compound, symmetry, case, method, remark, result
AgRuSc4, P4/mmm, -, r2SCAN, -, E_hull 79 meV atom⁻¹; E_coh 4.51 eV atom⁻¹; Fermi-level density of states 0.72 per eV per atom; γ_band 10.26 mJ/(mol K²); volumetric mass density 5.24 g/cm3
non-crystalline Ge15Sb34Se51, -, -, r²SCAN+rVV10, a learned potential made the glass, lattice vibrational entropy at 300 K 5.24 k_B per atom; zero-point energy (ZPE) 23.4 meV atom⁻¹
Fe3VTa2, R-3m, (0001)-plane biaxial strain: +1.5%, PBEsol+DMFT, -, Sommerfeld constant 28.512 mJ/(mol K²)
NiSiP2, C2, -, PBEsol+DMFT, -, Sommerfeld constant 4.856 mJ/(mol K²)
Pd2Rh3Fe3, Immm, -, r2SCAN, -, E_hull 50 meV atom⁻¹; E_coh 4.96 eV atom⁻¹; Fermi-level density of states 0.56 per eV per atom; γ_band 10.56 mJ/(mol K²); volumetric mass density 10.29 g/cm3
Rh3Cu3S8, R-3m, -, r2SCAN, -, E_hull 37 meV atom⁻¹; E_coh 4.15 eV atom⁻¹; Fermi-level density of states 0.88 per eV per atom; γ_band 29.1 mJ/(mol K²); volumetric mass density 5.34 g/cm3
Bi2PtFeHf2, I-42d, -, r2SCAN, -, CV at 50 K 57.6 J/(mol K); CV at 100 K 108.6 J/(mol K); CV at 200 K 136.8 J/(mol K); CV at 298 K 143.4 J/(mol K); CV at 600 K 148.2 J/(mol K); CV at 1000 K 149.4 J/(mol K)
AlNi3Mn2, P-3m1, -, r2SCAN, -, E_hull 11 meV atom⁻¹; E_coh 4.42 eV atom⁻¹; Fermi-level density of states 0.72 per eV per atom; γ_band 10.14 mJ/(mol K²); volumetric mass density 7.14 g/cm3